Calculated properties

- Y$_2$SnTe$_4$ in C2/m: r²SCAN+rVV10 energy above the hull (EAH) 55 meV atom⁻¹, energy of cohesion 4.40 eV atom⁻¹, crystallographic density D$_x$ 5.46 g/cm³, SOC-corrected formation energy -1.219 eV atom⁻¹
- LiMg$_2$HgF$_8$ in Cmmm: r²SCAN energy above the hull (EAH) 58 meV atom⁻¹, energy of cohesion 3.86 eV atom⁻¹, crystallographic density D$_x$ 4.64 g/cm³, SOC-corrected formation energy -2.821 eV atom⁻¹
- CsTaCl$_2$F$_4$ in P4$_2$/mcm: r²SCAN energy above the hull (EAH) 26 meV atom⁻¹, energy of cohesion 4.80 eV atom⁻¹, crystallographic density D$_x$ 3.74 g/cm³, SOC-corrected formation energy -2.950 eV atom⁻¹
- BiMnFeAmO$_6$ in P2$_1$: r²SCAN+U energy above the hull (EAH) 82 meV atom⁻¹, crystallographic density D$_x$ 9.30 g/cm³, SOC-corrected formation energy -2.028 eV atom⁻¹
- yttrium disulfide in Pnma: r²SCAN energy above the hull (EAH) 24 meV atom⁻¹, energy of cohesion 5.33 eV atom⁻¹, crystallographic density D$_x$ 4.18 g/cm³ [measured: YS2 (phase not stated): density = 4.35 g/cm³ (x-ray)]
- CsBiCd2Br8 in C2/m: r²SCAN+rVV10 energy above the hull (EAH) 82 meV atom⁻¹, energy of cohesion 2.57 eV atom⁻¹, crystallographic density D$_x$ 4.65 g/cm³, SOC-corrected formation energy -1.054 eV atom⁻¹
- Cs$_2$NaTbF$_6$ elpasolite: r²SCAN (remark: 4f levels left out) energy above the hull (EAH) 0.0 meV atom⁻¹, crystallographic density D$_x$ 5.04 g/cm³
- SrCuScS$_3$ in Cmcm: r²SCAN energy above the hull (EAH) 0.0 meV atom⁻¹, energy of cohesion 4.96 eV atom⁻¹, crystallographic density D$_x$ 4.03 g/cm³
- Cs$_2$Ti(BO$_3$)$_2$ in R$\bar{3}$m: r²SCAN energy above the hull (EAH) 52 meV atom⁻¹, energy of cohesion 5.87 eV atom⁻¹, crystallographic density D$_x$ 4.17 g/cm³
- Rb2NiSnBr6 in Fm-3m: r²SCAN+U+rVV10 energy above the hull (EAH) 49 meV atom⁻¹, crystallographic density D$_x$ 4.31 g/cm³, SOC-corrected formation energy -1.222 eV atom⁻¹
- K$_2$U$_7$O$_{22}$ in Pbam: r²SCAN energy above the hull (EAH) 9 meV atom⁻¹, energy of cohesion 6.48 eV atom⁻¹, crystallographic density D$_x$ 7.00 g/cm³, SOC-corrected formation energy -3.206 eV atom⁻¹
- RaCmF$_5$ in C2/c: r²SCAN energy above the hull (EAH) 16 meV atom⁻¹, energy of cohesion 5.58 eV atom⁻¹, crystallographic density D$_x$ 8.09 g/cm³, net magnetisation 0.00 μB per formula unit, SOC-corrected formation energy -4.184 eV atom⁻¹
- LaYIn$_2$Se$_4$ in P2/m: r²SCAN+rVV10 energy above the hull (EAH) 87 meV atom⁻¹, energy of cohesion 4.59 eV atom⁻¹, crystallographic density D$_x$ 5.42 g/cm³
- TlSrAlF6 in Imma: r²SCAN energy above the hull (EAH) 30 meV atom⁻¹, energy of cohesion 4.97 eV atom⁻¹, crystallographic density D$_x$ 5.07 g/cm³, SOC-corrected formation energy -3.536 eV atom⁻¹
- Ra2BeSb2 in Ibam: r²SCAN+rVV10 energy above the hull (EAH) 36 meV atom⁻¹, energy of cohesion 3.41 eV atom⁻¹, crystallographic density D$_x$ 6.48 g/cm³, SOC-corrected formation energy -0.844 eV atom⁻¹
- angelellite (Fe4O3(AsO4)2) in P-1: r²SCAN+U energy above the hull (EAH) 0.0 meV atom⁻¹, crystallographic density D$_x$ 4.77 g/cm³ [measured: density = 4.867 g/cm³ (angelellite)]
- Ca2Te3O8 in P-1: r²SCAN energy above the hull (EAH) 18 meV atom⁻¹, energy of cohesion 4.48 eV atom⁻¹, crystallographic density D$_x$ 4.67 g/cm³, SOC-corrected formation energy -1.875 eV atom⁻¹
- Ra$_2$PuAmO$_6$ in Fm$\bar{3}$m: r²SCAN energy above the hull (EAH) 26 meV atom⁻¹, energy of cohesion 5.68 eV atom⁻¹, crystallographic density D$_x$ 9.84 g/cm³, SOC-corrected formation energy -3.183 eV atom⁻¹
- K3MgNi2F9 in P-3m1: r²SCAN+U energy above the hull (EAH) 2 meV atom⁻¹, crystallographic density D$_x$ 3.71 g/cm³
- ZrBr$_2$Cl$_2$ in P2/c: r²SCAN+rVV10 energy above the hull (EAH) 0.0 meV atom⁻¹, energy of cohesion 4.19 eV atom⁻¹, crystallographic density D$_x$ 3.55 g/cm³
- RbClF$_4$ in I4/mcm: r²SCAN energy above the hull (EAH) 7 meV atom⁻¹, energy of cohesion 2.47 eV atom⁻¹, crystallographic density D$_x$ 2.91 g/cm³
- K$_3$ReO$_2$(CN)$_4$ in P$\bar{1}$: r²SCAN energy above the hull (EAH) 126 meV atom⁻¹, energy of cohesion 5.31 eV atom⁻¹, crystallographic density D$_x$ 2.72 g/cm³, SOC-corrected formation energy -0.637 eV atom⁻¹
- Ba$_3$GeO$_5$ in R3m: r²SCAN energy above the hull (EAH) 51 meV atom⁻¹, energy of cohesion 5.38 eV atom⁻¹, crystallographic density D$_x$ 5.39 g/cm³ [measured: Ba3GeO5 (tetragonal): density = 5.79 g/cm³]
- CsNa2CrS4 in I-42m: r²SCAN+rVV10 energy above the hull (EAH) 146 meV atom⁻¹, energy of cohesion 3.44 eV atom⁻¹, crystallographic density D$_x$ 2.75 g/cm³